Calculated properties

compound	space group	functional	remark	result
amorphous C35Si31H18N16 at 2.638 g/cm³	-	r²SCAN+rVV10	a learned potential made the glass	vibrational entropy S_vib at room temperature 1.016 k_B per atom; ZPE 149 meV/atom
Pd₃Ca₂Si₅	Ibam	r²SCAN	-	energy above the convex hull 9 meV/atom; cohesive energy 4.66 eV atom⁻¹; electronic DOS g(EF) 0.30 per eV per atom; bare Sommerfeld coefficient 7.1 mJ/(mol K²); crystal density 5.20 g cm⁻³
ZnLa₆Ge₂	Immm	r²SCAN	-	energy above the convex hull 67 meV/atom; cohesive energy 4.17 eV atom⁻¹; electronic DOS g(EF) 0.84 per eV per atom; bare Sommerfeld coefficient 17.82 mJ/(mol K²); crystal density 6.19 g cm⁻³
phase Egg (AlSiO₄H)	-	r²SCAN	-	vibrational entropy at 50 K 0.7 J/(mol K); vibrational entropy at 100 K 6.3 J/(mol K); vibrational entropy at 200 K 30.8 J/(mol K); vibrational entropy at 298 K 61.6 J/(mol K); vibrational entropy at 600 K 144.2 J/(mol K); vibrational entropy at 1000 K 220.5 J/(mol K)
BeRu₂V	P4/mmm	r²SCAN	-	energy above the convex hull 0.0 meV/atom; cohesive energy 5.68 eV atom⁻¹; electronic DOS g(EF) 0.49 per eV per atom; bare Sommerfeld coefficient 4.64 mJ/(mol K²); crystal density 9.03 g cm⁻³
RbVOF3	Pbam	r²SCAN+U	-	vibrational entropy at 50 K 22.2 J/(mol K); vibrational entropy at 100 K 58.8 J/(mol K); vibrational entropy at 200 K 120.6 J/(mol K); vibrational entropy at 298 K 166.8 J/(mol K); vibrational entropy at 600 K 260.4 J/(mol K); vibrational entropy at 1000 K 334.2 J/(mol K)
Cu₅Ge₂S₇	C2	r²SCAN	-	energy above the convex hull 0.0 meV/atom; cohesive energy 3.85 eV atom⁻¹; electronic DOS g(EF) 0.40 per eV per atom; bare Sommerfeld coefficient 13.2 mJ/(mol K²); crystal density 4.51 g cm⁻³
TiMnBa₂O₆	R-3m	r²SCAN+U	-	heat capacity at 50 K and constant volume 34 J/(mol K); heat capacity at 100 K and constant volume 85 J/(mol K); heat capacity at 200 K and constant volume 160 J/(mol K); heat capacity at 298 K and constant volume 198 J/(mol K); heat capacity at 600 K and constant volume 234 J/(mol K); heat capacity at 1000 K and constant volume 244 J/(mol K)